r2SCAN+D4 predicts that rhombohedral YCF2 [R-3m, No. 166] has a conventional cell volume (hexagonal axes) of 308.2 Å³, a number of atoms in the cell of 24 and a volume per atom of 12.84 Å³.

r2SCAN+U gives monoclinic NbCo2Sr3O9 [C2, No. 5] a volume of the conventional unit cell of 363.3 Å³ and a number of formula units Z of 2.

r²SCAN predicts that Ti3Nb [I4/mmm] has a unit cell volume of 140.6 Å³, a number of atoms in the cell of 8 and a volume per atom of 17.57 Å³.

r²SCAN predicts that ScSi [I41/amd] has a volume of the conventional unit cell (Z = 8) of 288.3 Å³.

PET-OMAD-S (machine-learned potential) predicts that rock-salt HfN [Fm-3m] has a unit cell volume of 90.94 Å³ and a number of formula units Z of 4.

PBEsol gives orthorhombic PdCoFe2 [Cmcm, No. 63] a volume of the conventional unit cell of 194.0 Å³ and a number of formula units Z of 4.

PBE gives tetragonal InPd2Hf2 [P42/mnm, No. 136] a volume of the conventional unit cell (Z = 4) of 385.6 Å³.

SCAN+rVV10 gives orthorhombic ordered LuScS2Br1.5Cl0.5 [Fmm2, No. 42] (remark: doubtful: the cell isn't fully relaxed) a unit-cell volume (48 atoms) of 1237 Å³.

PBEsol gives SrO4 [P2/m] a unit-cell volume (Z = 1) of 73.14 Å³.

PBEsol gives tetragonal Au2Y3 [P4/mbm, No. 127] a unit cell volume of 243.6 Å³ and a number of formula units Z of 2.

r²SCAN predicts that CoOsSiP7 [Pc] has a unit-cell volume of 302.4 Å³, a number of formula units Z of 2 and a volume per atom of 15.12 Å³.

r²SCAN predicts that orthorhombic Na2EuCO3F3 [Pbca, No. 61] has a unit cell volume of 999.2 Å³ and a number of formula units Z of 8.

r²SCAN predicts that orthorhombic AlCu14Pd [Amm2, No. 38] has a unit cell volume of 379.2 Å³ and a number of formula units Z of 2.

r²SCAN predicts that orthorhombic AgPd2Sr3 [Pnma, No. 62] has a cell volume V of 697.7 Å³ and a number of formula units Z of 4.

optB86b-vdW gives orthorhombic GaAu3 [Immm, No. 71] a cell volume of 138.1 Å³, a number of atoms in the cell of 8 and a volume per atom of 17.27 Å³.

HSE06 gives CaBi2O6 [P-31m] a volume of the unit cell (9 atoms) of 132.3 Å³.